## In2GaAs3 (Cm)
PBE+D3 results
volume of the unit cell: 654.4 Å³
number of atoms in the cell: 24

## tetragonal Mn8Ge (I4/mmm)
PBEsol results
unit-cell volume: 192.8 Å³
number of atoms in the cell: 18

## monoclinic BaAl4Se7 (Pc)
r2SCAN results
unit-cell volume (24 atoms): 643.4 Å³

## orthorhombic Pb2TiSnO6 (Pmm2)
PBEsol results
volume of the unit cell: 131.7 Å³
number of atoms in the cell: 10